| formula | space group | system | theory | result |
|---|---|---|---|---|
| rock-salt CrC | - | - | PBEsol+DMFT | electronic specific-heat coefficient γ 9.234 mJ/(mol K²) |
| tetragonal ZrVLi | P4/nmm | at 2.5 gigapascals | PBEsol+DMFT | electronic specific-heat coefficient γ 6.942 mJ/(mol K²) |
| Cu2SnTe3 | Imm2 | - | r2SCAN, harmonic, at constant volume | constant-volume heat capacity at 298 K (r2SCAN, harmonic approximation) 145.2 J/(mol K) |
| triclinic BaFe(BO₃)₂ | P-1 | - | r2SCAN+U | lattice vibrational entropy at 50 K 17 J/(mol K); lattice vibrational entropy at 100 K 53 J/(mol K); lattice vibrational entropy at 200 K 123 J/(mol K); lattice vibrational entropy at 298 K 183 J/(mol K); lattice vibrational entropy at 600 K 317 J/(mol K); lattice vibrational entropy at 1000 K 433 J/(mol K) |
| X2-Sc₂SiO₅ | - | - | harmonic phonons in HSE06 (as a correction to r2SCAN's) | S_vib (298 K, HSE06) 124.8 J/(mol K); heat capacity at 298 K in the harmonic approximation (HSE06) 137.6 J/(mol K); HSE06 ratio of the top to the bottom of the first phonon gap (1 if gapless) 1.18; highest Γ-point phonon frequency without LO-TO splitting (HSE06) 1025 1/cm; wavenumber of the largest imaginary mode at the HSE06 level (written as negative, 0 if absent) 0 1/cm; lowest zone-center optical phonon frequency (HSE06, imaginary shown as negative) 121 1/cm |
| tetragonal HfCd | P4/nmm | - | r2SCAN | E above hull 0.0 meV per atom; E_coh per atom 3.81 eV per atom; density of states at the Fermi level 0.50 per eV per atom; unrenormalized Sommerfeld coefficient γ_0 2.38 mJ/(mol K²); ρ_calc 11.34 g/cm³; formation energy with SOC -0.094 eV per atom |
| Y₂C electride | R-3m | - | r2SCAN+rVV10 | constant-pressure heat capacity at room temperature 67.5 J/(mol K); specific heat capacity at room temperature 0.356 J g⁻¹ K⁻¹; electronic specific heat C_el 0.9 J/(mol K) |
| orthorhombic WNbS₂Se₂ | Amm2 | - | PBEsol+DMFT | electronic specific-heat coefficient γ 7.968 mJ/(mol K²) |
| CdMn3Br8 | R-3m | - | r2SCAN+U+rVV10 | lattice vibrational entropy at 50 K 83 J/(mol K); lattice vibrational entropy at 100 K 214 J/(mol K); lattice vibrational entropy at 200 K 395 J/(mol K); lattice vibrational entropy at 298 K 509 J/(mol K); lattice vibrational entropy at 600 K 715 J/(mol K); lattice vibrational entropy at 1000 K 868 J/(mol K) |
| rhombohedral YScPd₄Sn₂ | R-3m | - | r2SCAN | E above hull 14 meV per atom; E_coh per atom 4.77 eV per atom; density of states at the Fermi level 0.46 per eV per atom; unrenormalized Sommerfeld coefficient γ_0 8.80 mJ/(mol K²); ρ_calc 8.95 g/cm³; formation energy with SOC -0.881 eV per atom |
| Ba3MgO | Pm-3m | - | r2SCAN+rVV10 | E above hull 51 meV per atom; E_coh per atom 3.43 eV per atom; density of states at the Fermi level 0.45 per eV per atom; unrenormalized Sommerfeld coefficient γ_0 5.30 mJ/(mol K²); ρ_calc 4.35 g/cm³ |
| orthorhombic Sc₂Rh₂In | Immm | - | r2SCAN | E above hull 113 meV per atom; E_coh per atom 5.09 eV per atom; density of states at the Fermi level 0.64 per eV per atom; unrenormalized Sommerfeld coefficient γ_0 7.50 mJ/(mol K²); ρ_calc 7.32 g/cm³ |
| orthorhombic CaMn₂PN | Cmcm | - | r2SCAN | molar heat capacity at constant volume at 50 K 14.0 J/(mol K); molar heat capacity at constant volume at 100 K 51.0 J/(mol K); molar heat capacity at constant volume at 200 K 91.5 J/(mol K); molar heat capacity at constant volume at 298 K 106.5 J/(mol K); molar heat capacity at constant volume at 600 K 119.5 J/(mol K); molar heat capacity at constant volume at 1000 K 122.5 J/(mol K) |
| tetragonal InPb₂Sb | I-42d | - | r2SCAN+rVV10, harmonic | upper-to-lower edge frequency ratio of the lowest phonon band gap (r2SCAN, 1 if no gap) 1.12; r2SCAN-calculated energy of zero-point motion 16.8 meV per atom; lattice vibrational entropy (r2SCAN, T = 298 K) 209.6 J/(mol K) |
| monoclinic Sr₃P₃N₇ | P2/c | - | r2SCAN | lattice vibrational entropy at 50 K 16 J/(mol K); lattice vibrational entropy at 100 K 58 J/(mol K); lattice vibrational entropy at 200 K 146 J/(mol K); lattice vibrational entropy at 298 K 221 J/(mol K); lattice vibrational entropy at 600 K 395 J/(mol K); lattice vibrational entropy at 1000 K 546 J/(mol K) |
| VHf3S4Te4 | P3m1 | - | PBEsol+DMFT | electronic specific-heat coefficient γ 20.89 mJ/(mol K²) |